Calculated properties

AlInTe3 (Cmc21)
functional: rVV10
volume of the unit cell (20 atoms): 672.2 Å³

InBiSe3 (Pnma)
functional: PET-MAD-S 1.6 (machine-learned potential)
unit cell volume (20 atoms): 563.3 Å³
volume per atom: 28.17 Å³

3R-tungsten(IV) selenide
functional: rev-vdW-DF2
unit cell volume (hexagonal axes): 185.9 Å³
number of atoms in the cell: 9

C10H15N5O4 (P21)
functional: r2SCAN+rVV10
volume of the unit cell (68 atoms): 558.3 Å³

TiHfSrBaO6 (Pmmm)
functional: DFT-PBEsol
conventional cell volume: 131.3 Å³
number of formula units Z: 1

HgSr2As2 (Cmc21)
functional: PET-MAD-S 1.6 (machine-learned potential)
volume of the unit cell: 577.3 Å³
number of atoms in the cell: 20

PdBa4P (C2/m)
functional: r2SCAN+rVV10
unit cell volume: 572.6 Å³
number of formula units Z: 2
volume per atom: 47.72 Å³

K2Cs2H3Br (Pmmm)
functional: vdW-DF3-opt2
unit cell volume: 257.4 Å³
number of formula units Z: 1

Li4OBr2 (Fmmm)
functional: DFT (LDA)
volume of the unit cell (28 atoms): 389.0 Å³
volume per atom: 13.89 Å³

GaRhLa (C2/m)
functional: DFT-r2SCAN
unit cell volume: 257.6 Å³
number of atoms in the cell: 12

PbH3BrClF (Pnma)
functional: r2SCAN+rVV10
unit cell volume: 574.1 Å³
number of formula units Z: 4
volume per atom: 20.50 Å³

Re2P (Pnma)
functional: DFT-PBE
volume of the conventional unit cell (12 atoms): 166.3 Å³

Pt2TiGe (Pmm2)
functional: DFT-r2SCAN
volume of the conventional unit cell: 332.6 Å³
number of formula units Z: 5
volume per atom: 16.63 Å³

NiAg (P-6m2)
functional: PET-OMat-S (machine-learned potential)
unit cell volume (2 atoms): 28.52 Å³
volume per atom: 14.26 Å³

FeLi6O4 (P1)
functional: PBE+U
cell volume: 214.1 Å³
number of atoms in the cell: 22

Hf2YN3 (P-3m1)
functional: DFT-r2SCAN
cell volume: 74.52 Å³
number of atoms in the cell: 6

Ca3Au2Ge3 (Cmcm)
functional: DFT-r2SCAN
volume of the unit cell (32 atoms): 706.2 Å³

Ir4RhFe (Amm2)
functional: PET-OMat-S (machine-learned potential)
cell volume: 168.9 Å³
number of atoms in the cell: 12

Pd8MgSb2 (Immm)
functional: DFT-r2SCAN
volume of the unit cell: 364.3 Å³
number of formula units Z: 2

Y3Tl3S3TeSe2 (Cm)
functional: rev-vdW-DF2
unit-cell volume: 681.4 Å³
number of atoms in the cell: 24
volume per atom: 28.39 Å³

NbMn2Co4Bi4 (P4/mmm)
functional: DFT-r2SCAN
unit-cell volume (11 atoms): 223.0 Å³
volume per atom: 20.27 Å³

Sn2FeHf4 (I4/mcm)
functional: DFT-r2SCAN
unit cell volume: 614.9 Å³
number of formula units Z: 4

Ga2SeS (P-6m2)
functional: PBE+D3(BJ)
unit cell volume (8 atoms): 185.9 Å³

Re4Cr3CeO12 (Im-3)
functional: r2SCAN+U
unit cell volume: 447.6 Å³
number of atoms in the cell: 40